First-principles data

Q: What does r²SCAN give for Zr3InCN in P-3m1?
A: The electric field gradient V_zz at N is -0.48 ×10²¹ V/m², the asymmetry parameter of the electric field gradient at N is 0.00, the absolute value of the nuclear quadrupole coupling constant of nitrogen is 0.237 MHz and the highest NQR transition frequency for N is 0.177 MHz.

Task: estimate the r2SCAN+rVV10 result for CsGdTe4 in P4/nbm, tetragonal.
Answer: electric field gradient V_zz at Cs -5.86 ×10²¹ V/m², asymmetry parameter of the electric field gradient at Cs 0.00, absolute value of the nuclear quadrupole coupling constant of cesium 0.486 MHz, highest NQR transition frequency for Cs 0.104 MHz, electric field gradient V_zz at Gd 3.59 ×10²¹ V/m² and asymmetry parameter of the electric field gradient at Gd 0.00

Task: estimate the r²SCAN result for VAs (vanadium arsenide) in P-6m2, hexagonal.
Answer: electric field gradient V_zz at V -0.40 ×10²¹ V/m², asymmetry parameter of the electric field gradient at V 0.00, absolute value of the nuclear quadrupole coupling constant of vanadium 0.507 MHz, highest NQR transition frequency for V 0.109 MHz, electric field gradient V_zz at As -3.45 ×10²¹ V/m² and asymmetry parameter of the electric field gradient at As 0.00

Q: What does r2SCAN+rVV10 give for CsCdAsSe3 in P2_1/c, monoclinic?
A: The electric field gradient V_zz at Cs is -3.33 ×10²¹ V/m², the asymmetry parameter of the electric field gradient at Cs is 0.81, the absolute value of the nuclear quadrupole coupling constant of cesium is 0.276 MHz, the highest NQR transition frequency for Cs is 0.055 MHz, the electric field gradient V_zz at Cd is 6.08 ×10²¹ V/m² and the asymmetry parameter of the electric field gradient at Cd is 0.91.

Task: estimate the r²SCAN result for Au8Zn2Ga in C2/m, monoclinic.
Answer: electric field gradient V_zz at Zn 3.29 ×10²¹ V/m², asymmetry parameter of the electric field gradient at Zn 0.12, absolute value of the nuclear quadrupole coupling constant of zinc 9.70 MHz, highest NQR transition frequency for Zn 2.90 MHz, electric field gradient V_zz at Ga 7.86 ×10²¹ V/m² and asymmetry parameter of the electric field gradient at Ga 0.95

Task: estimate the r²SCAN result for Mg6RuTe2 in P-62m, hexagonal.
Answer: electric field gradient V_zz at Ru 14.5 ×10²¹ V/m², asymmetry parameter of the electric field gradient at Ru 0.00, absolute value of the nuclear quadrupole coupling constant of ruthenium 161 MHz, highest NQR transition frequency for Ru 48.4 MHz, electric field gradient V_zz at Te -11.9 ×10²¹ V/m² and asymmetry parameter of the electric field gradient at Te 0.00

Task: estimate the r²SCAN result for LiNiPa2S5 in Cmc2_1, orthorhombic.
Answer: electric field gradient V_zz at Li -0.05 ×10²¹ V/m², asymmetry parameter of the electric field gradient at Li 0.76, absolute value of the nuclear quadrupole coupling constant of lithium 0.047 MHz, highest NQR transition frequency for Li 0.026 MHz, electric field gradient V_zz at Ni 1.38 ×10²¹ V/m² and asymmetry parameter of the electric field gradient at Ni 0.61

Task: estimate the r²SCAN result for K2MgNpO6 in Fm-3m, cubic.
Answer: electric field gradient V_zz at K 0.00 ×10²¹ V/m², electric field gradient V_zz at Mg 0.00 ×10²¹ V/m², electric field gradient V_zz at Np 0.00 ×10²¹ V/m², electric field gradient V_zz at O 3.90 ×10²¹ V/m², asymmetry parameter of the electric field gradient at O 0.00 and absolute value of the nuclear quadrupole coupling constant of oxygen 2.41 MHz

Q: What does r2SCAN+rVV10 give for Li3RaSb2 in C2/m?
A: The electric field gradient V_zz at Ra is -4.51 ×10²¹ V/m² and the asymmetry parameter of the electric field gradient at Ra is 0.89.

Q: What does r²SCAN give for NaAcOsO6 in P312, trigonal?
A: The electric field gradient V_zz at O is 2.55 ×10²¹ V/m², the asymmetry parameter of the electric field gradient at O is 0.14, the absolute value of the nuclear quadrupole coupling constant of oxygen is 1.58 MHz and the highest NQR transition frequency for O is 0.472 MHz.

Task: estimate the r2SCAN+rVV10 result for TlBiHgTe3 in Cmcm.
Answer: electric field gradient V_zz at Tl -2.56 ×10²¹ V/m², electric field gradient V_zz at Bi 19.2 ×10²¹ V/m², asymmetry parameter of the electric field gradient at Bi 0.16, absolute value of the nuclear quadrupole coupling constant of bismuth 195 MHz and highest NQR transition frequency for Bi 32.5 MHz

Q: What does r2SCAN+rVV10 give for FrRbAu4P2 in I-4m2, tetragonal?
A: The electric field gradient V_zz at Fr is 19.4 ×10²¹ V/m², the asymmetry parameter of the electric field gradient at Fr is 0.00, the electric field gradient V_zz at Rb is 3.74 ×10²¹ V/m², the asymmetry parameter of the electric field gradient at Rb is 0.00, the absolute value of the nuclear quadrupole coupling constant of rubidium is 12.1 MHz and the highest NQR transition frequency for Rb is 6.03 MHz.

Q: What does r2SCAN+rVV10 give for PdPtSb6 in C2/m, monoclinic?
A: The electric field gradient V_zz at Pd is -0.58 ×10²¹ V/m², the absolute value of the nuclear quadrupole coupling constant of palladium is 9.27 MHz and the highest NQR transition frequency for Pd is 2.70 MHz.

Q: What does r²SCAN give for Zr2RhAl3 in R-3m, rhombohedral?
A: The electric field gradient V_zz at Al is -1.57 ×10²¹ V/m², the asymmetry parameter of the electric field gradient at Al is 0.37, the absolute value of the nuclear quadrupole coupling constant of aluminum is 5.55 MHz and the highest NQR transition frequency for Al is 1.62 MHz.

Q: What does r²SCAN give for CaLaIr4Ga4 in P4/mmm?
A: The electric field gradient V_zz at Ca is -3.18 ×10²¹ V/m², the asymmetry parameter of the electric field gradient at Ca is 0.00, the absolute value of the nuclear quadrupole coupling constant of calcium is 3.14 MHz, the highest NQR transition frequency for Ca is 0.672 MHz, the electric field gradient V_zz at La is -20.2 ×10²¹ V/m² and the asymmetry parameter of the electric field gradient at La is 0.00.

Task: estimate the r²SCAN result for La3Mg in Imm2.
Answer: electric field gradient V_zz at Mg 0.56 ×10²¹ V/m², asymmetry parameter of the electric field gradient at Mg 0.69, absolute value of the nuclear quadrupole coupling constant of magnesium 2.67 MHz and highest NQR transition frequency for Mg 0.744 MHz

Q: What does r²SCAN give for KNaLaBiO5 in P4/nmm, tetragonal?
A: The electric field gradient V_zz at K is 2.30 ×10²¹ V/m², the asymmetry parameter of the electric field gradient at K is 0.00, the absolute value of the nuclear quadrupole coupling constant of potassium is 3.36 MHz, the highest NQR transition frequency for K is 1.68 MHz, the electric field gradient V_zz at Na is 0.64 ×10²¹ V/m² and the asymmetry parameter of the electric field gradient at Na is 0.00.

Task: estimate the r²SCAN result for K2MgO2 in Ibam, orthorhombic.
Answer: electric field gradient V_zz at K -3.51 ×10²¹ V/m², asymmetry parameter of the electric field gradient at K 0.78, absolute value of the nuclear quadrupole coupling constant of potassium 5.11 MHz, highest NQR transition frequency for K 2.80 MHz, electric field gradient V_zz at Mg -1.96 ×10²¹ V/m² and asymmetry parameter of the electric field gradient at Mg 0.39

Q: What does r²SCAN give for Sc6Co5Ga in Immm, orthorhombic?
A: The electric field gradient V_zz at Ga is 0.78 ×10²¹ V/m², the asymmetry parameter of the electric field gradient at Ga is 0.74, the absolute value of the nuclear quadrupole coupling constant of gallium is 3.21 MHz and the highest NQR transition frequency for Ga is 1.75 MHz.

Q: What does r2SCAN+rVV10 give for BaYAgTe3 in Cmcm, orthorhombic?
A: The electric field gradient V_zz at Y is 1.75 ×10²¹ V/m² and the asymmetry parameter of the electric field gradient at Y is 0.71.

Q: What does r²SCAN give for Ta3NiAl2N in Fd-3m, cubic?
A: The electric field gradient V_zz at Ta is -12.3 ×10²¹ V/m², the asymmetry parameter of the electric field gradient at Ta is 0.43, the absolute value of the nuclear quadrupole coupling constant of tantalum is 944 MHz, the highest NQR transition frequency for Ta is 198 MHz, the electric field gradient V_zz at Ni is 1.18 ×10²¹ V/m² and the asymmetry parameter of the electric field gradient at Ni is 0.00.

Task: estimate the r²SCAN result for LaRhIrSi2 in I-4m2, tetragonal.
Answer: electric field gradient V_zz at Si 1.91 ×10²¹ V/m² and asymmetry parameter of the electric field gradient at Si 0.29

Task: estimate the r2SCAN+rVV10 result for RbMg2TlBi2 in P4mm, tetragonal.
Answer: electric field gradient V_zz at Rb -0.66 ×10²¹ V/m², asymmetry parameter of the electric field gradient at Rb 0.00, absolute value of the nuclear quadrupole coupling constant of rubidium 2.12 MHz, highest NQR transition frequency for Rb 1.06 MHz, electric field gradient V_zz at Mg -0.45 ×10²¹ V/m² and asymmetry parameter of the electric field gradient at Mg 0.16

Q: What does r²SCAN give for CrFe in P4/nmm, tetragonal?
A: The electric field gradient V_zz at Cr is -0.07 ×10²¹ V/m², the asymmetry parameter of the electric field gradient at Cr is 0.00, the absolute value of the nuclear quadrupole coupling constant of chromium is 0.263 MHz, the highest NQR transition frequency for Cr is 0.131 MHz, the electric field gradient V_zz at Fe is 0.09 ×10²¹ V/m² and the asymmetry parameter of the electric field gradient at Fe is 0.06.